Computed values

ScAu4Zn3 [P4/mmm]
functional: r2SCAN
plasma energy ħω_p: 6.72 eV
rms electron group velocity at E_F: 9.33 ×10⁵ m/s
ρ_0 × λ: 10.4 ×10⁻¹⁶ Ω m²
lowest plasma frequency ω_p: 6.58 eV
maximum Drude plasma frequency: 7.00 eV
ρ × λ (best axis): 9.44 ×10⁻¹⁶ Ω m²

Tm3Mg2Al2 [Cmmm]
functional: r2SCAN
plasma energy ħω_p: 3.40 eV
rms electron group velocity at E_F: 3.89 ×10⁵ m/s
ρ_0 × λ: 18.8 ×10⁻¹⁶ Ω m²
lowest plasma frequency ω_p: 2.61 eV
maximum Drude plasma frequency: 4.10 eV
ρ × λ (best axis): 14.0 ×10⁻¹⁶ Ω m²

Mg3Co2Si [Fd-3m]
functional: r2SCAN
plasma energy ħω_p: 1.81 eV
rms electron group velocity at E_F: 1.98 ×10⁵ m/s
ρ_0 × λ: 31.6 ×10⁻¹⁶ Ω m²

Ti5WGa4 [P4/mmm]
functional: r2SCAN
plasma energy ħω_p: 2.42 eV
rms electron group velocity at E_F: 3.08 ×10⁵ m/s
ρ_0 × λ: 29.1 ×10⁻¹⁶ Ω m²
lowest plasma frequency ω_p: 1.37 eV
maximum Drude plasma frequency: 2.79 eV
ρ × λ (best axis): 22.4 ×10⁻¹⁶ Ω m²

Sr3NbO6 [P21/c]
functional: r2SCAN
plasma energy ħω_p: 0.55 eV
rms electron group velocity at E_F: 0.84 ×10⁵ m/s
ρ_0 × λ: 160 ×10⁻¹⁶ Ω m²
lowest plasma frequency ω_p: 0.42 eV
maximum Drude plasma frequency: 0.67 eV
ρ × λ (best axis): 121 ×10⁻¹⁶ Ω m²

Zr5Ru4Cu [P4/mmm]
functional: r2SCAN
plasma energy ħω_p: 3.92 eV
rms electron group velocity at E_F: 5.06 ×10⁵ m/s
ρ_0 × λ: 17.8 ×10⁻¹⁶ Ω m²
lowest plasma frequency ω_p: 2.90 eV
maximum Drude plasma frequency: 4.34 eV
ρ × λ (best axis): 14.6 ×10⁻¹⁶ Ω m²

MoAl5 [P6322]
functional: r2SCAN
plasma energy ħω_p: 3.82 eV
rms electron group velocity at E_F: 7.29 ×10⁵ m/s
ρ_0 × λ: 25.4 ×10⁻¹⁶ Ω m²
lowest plasma frequency ω_p: 3.73 eV
maximum Drude plasma frequency: 3.86 eV
ρ × λ (best axis): 24.3 ×10⁻¹⁶ Ω m²

ZrCoRuSi2 [I-4m2]
functional: r2SCAN
plasma energy ħω_p: 4.44 eV
rms electron group velocity at E_F: 5.22 ×10⁵ m/s
ρ_0 × λ: 13.9 ×10⁻¹⁶ Ω m²
lowest plasma frequency ω_p: 3.81 eV
maximum Drude plasma frequency: 5.48 eV
ρ × λ (best axis): 9.98 ×10⁻¹⁶ Ω m²